{"formula": "CaSnBr4", "sg": "C2/m", "xc": "rev-vdW-DF2", "unit cell volume (12 atoms) [Å³]": 398.4}